Computed values

* CsCl-type RuSi (space group Pm-3m): LDA cell volume (2 atoms) 24.37 Å³, volume per atom 12.18 Å³
* Zr2SiGeO8 (space group I-4m2): r2SCAN cell volume 272.9 Å³, number of formula units Z 2
* A15 V<sub>3</sub>Sn (space group Pm-3n, no. 223): r2SCANh cell volume (Z = 2) 130.3 Å³
* LiMgGaAlPbBi (space group P21/m): r2SCAN cell volume (Z = 12) 1750 Å³, volume per atom 24.31 Å³
* tetragonal La<sub>2</sub>RhPdP<sub>2</sub>O<sub>2</sub> (space group P-4m2, no. 115): r2SCAN cell volume 142.2 Å³, number of formula units Z 1
* orthorhombic MgBi<sub>2</sub> (space group Cmcm, no. 63): PET-OMat-S (machine-learned potential) cell volume (Z = 4) 342.2 Å³
* α-InCl (space group P213): vdW-DF-cx cell volume (Z = 32) 1782 Å³
* tetragonal TiNbC<sub>2</sub> (space group P4/mmm, no. 123): MACE-MPA-0 (machine-learned potential) cell volume 43.20 Å³, number of atoms in the cell 4, volume per atom 10.80 Å³
* cubic Ni<sub>7</sub>Au (space group Fm-3m, no. 225): HSE06 (remark: doubtful: the cells may be in different spin or electronic states, so their differences needn't come from the stated change) cell volume 393.2 Å³, number of formula units Z 4
* trigonal SnO<sub>2</sub> (space group P-3m1, no. 164): PBE+D3(BJ) cell volume 41.02 Å³, number of atoms in the cell 3
* hexagonal Sc<sub>4</sub>GaC<sub>2</sub>Bi (space group P-6m2, no. 187): LDA cell volume 136.7 Å³, number of formula units Z 1
* rhombohedral InBiO<sub>3</sub> (space group R-3, no. 148): PBEsol cell volume (hexagonal axes) 430.8 Å³, number of atoms in the cell 30
* tetragonal ordered GaP<sub>0.5</sub>Sb<sub>0.5</sub> (space group I-42d, no. 122): PBEsol cell volume (16 atoms) 382.2 Å³, volume per atom 23.89 Å³
* V4W (space group R-3m): rMS-RPBEl cell volume (hexagonal axes) 207.7 Å³, number of formula units Z 3, volume per atom 13.85 Å³
* cubic NaLi<sub>3</sub>TiSe<sub>4</sub> (space group P-43m, no. 215): r2SCAN cell volume (Z = 1) 235.1 Å³
* Mn1 O4 W1 (space group Cmmm): PET-OMat-S (machine-learned potential) (remark: doubtful: it relaxed to a cell whose proportions differ from the given one's by over 8%) cell volume 136.8 Å³, number of formula units Z 2